{"formula": "hexagonal SrPd2Ge", "sg": "P6_3/mmc", "xc": "r2SCAN meta-GGA", "V/N [Å3/atom]": 21.8}
{"formula": "PtPb4", "sg": "P4/nbm", "case": "-2.25% biaxial strain in the (100) plane", "xc": "SevenNet-0 (machine-learned potential)", "strain energy [meV atom⁻¹]": 5.277, "direction-averaged in-plane stress σip (positive for tension) [GPa]": -1.295}
{"formula": "NdScTe3", "sg": "Cmcm", "xc": "r2SCAN meta-GGA", "energy above the convex hull of competing phases [meV atom⁻¹]": 0, "DOS at EF [per eV per atom]": 0.02}
{"formula": "monoclinic SnCl2F2", "sg": "P2/c", "xc": "HSE06 hybrid DFT", "calculated Eg^dir [eV]": 3.88}
{"formula": "cubic FeGaF6", "sg": "Fm-3m", "xc": "r2SCAN meta-GGA", "V/N [Å3/atom]": 13.8}
{"formula": "B19 TiPt", "xc": "DFT (PBE)", "D_calc [g/cm^3]": 12.86, "energy above the convex hull of competing phases [meV atom⁻¹]": -66, "E_coh [eV per atom]": 6.34, "DOS at EF [per eV per atom]": 1.00}
{"formula": "tetragonal HgInGaTe4", "sg": "I-4", "xc": "r2SCAN meta-GGA", "D_calc [g/cm^3]": 6.22, "energy above the convex hull of competing phases [meV atom⁻¹]": 5, "E_coh [eV per atom]": 2.50}
{"formula": "monoclinic In4TeSe2S", "sg": "Pm", "case": "two-dimensional crystal, 2L", "xc": "PBEsol+D3(BJ)", "cleavage energy Ecl [J/m^2]": 0.49}